DFT results

r2SCAN run on V5Sn (Cmmm) finished: conventional cell volume = 175.6 Å³, number of formula units Z = 2
PBEsol run on Ti3Co20B6 (Fm-3m) finished: conventional cell volume (Z = 4) = 1109 Å³
PBEsol run on SrCuOTe (Cmcm) finished: conventional cell volume = 356.5 Å³, number of formula units Z = 4
rVV10 run on TmPO4 (I41/amd) finished: conventional cell volume = 284.9 Å³, number of formula units Z = 4, volume per atom = 11.87 Å³
r2SCAN run on Er2Ni2Pb (Cmmm) finished: conventional cell volume (Z = 2) = 200.5 Å³
r2SCAN run on Cu2TaO3 (Cmcm) finished: conventional cell volume = 309.6 Å³, number of formula units Z = 4
PET-OMat-S (machine-learned potential) run on Ag3Cu (R-3m) finished: conventional cell volume (hexagonal axes) = 197.0 Å³, number of formula units Z = 3
PBE run on K2InCoF6 (Fm-3m) finished: conventional cell volume (40 atoms) = 645.1 Å³
EAM (force field) run on Fe6CoAl (P4/mmm) finished: conventional cell volume = 96.36 Å³, number of atoms in the cell = 8, volume per atom = 12.04 Å³
r²SCAN0 run on β-K2CrO4 finished: conventional cell volume = 457.0 Å³, number of formula units Z = 4
PBEsol run on HfZrAuCu (Cmm2) (remark: doubtful: it relaxed to a cell whose proportions differ from the given one's by over 8%) finished: conventional cell volume (Z = 2) = 143.1 Å³
PBEsol run on Sr2MgAs2 (Cmc2_1) finished: conventional cell volume (20 atoms) = 560.9 Å³